Calculated properties

1. C6H4N10S2Zn (C2/c): r2SCAN+rVV10 electron effective mass 3.90 mₑ
2. CdGeP2 chalcopyrite, -1% strain applied along the [001] axis: PBEsol min. optical phonon freq. at Γ (imag. as negative) 59.59 1/cm
3. cubic FeCo3 (#225): r²SCAN average linear TEC at T = 100 K 4.4 ppm/°C, average linear TEC at T = 200 K 7.7 ppm/°C, average linear TEC at T = 300 K 8.7 ppm/°C, average linear TEC at T = 400 K 9.1 ppm/°C, average linear TEC at T = 500 K 9.3 ppm/°C, average linear TEC at T = 700 K 9.5 ppm/°C
4. monoclinic Pu2C2Br (#15): r²SCAN Vzz(C) -3.16 ×10²¹ V/m², C-site field-gradient asymmetry parameter 0.53, Vzz(Br) 5.45 ×10²¹ V/m², Br-site field-gradient asymmetry parameter 0.82, magnitude of CQ(Br) 40.7 MHz, position of the highest-frequency peak in the bromine NQR spectrum 22.5 MHz